First-principles data

r2SCAN + spin-orbit coupling gives orthorhombic Fe3Ni4 [#71] a spin magnetisation of 1.72 T.
r2SCAN + spin-orbit coupling predicts that tetragonal Mn3Pt12In [#123] has a spin magnetisation of 0.67 T.